DFT results

We ran vdW-DF-cx on AgMg₂O₆I (R3, rhombohedral) (R3-ordered, unlike-pair fraction 62%) (remark: doubtful: it includes the strain energy of another functional's geometry) and found that its E − E(R3 order, 100% unlike pairs) is 40.42 meV per atom.